| Formula | Space group | Theory | Result |
|---|---|---|---|
| Tl3Br2I | P-6m2 | GGA-PBEsol | cell volume V (6 atoms) 220.0 Å³; volume per atom 36.66 Å³ |
| Rb3KPd2O4 | C2 | r²SCAN | cell volume V 349.6 Å³; number of formula units Z 2 |
| CaCuPN | P4/nmm | r²SCAN | cell volume V 114.0 Å³; number of atoms in the cell 8 |
| GeSb2SeTe3 | Imm2 | PET-OMat-S (machine-learned potential) | cell volume V 456.3 Å³; number of formula units Z 2 |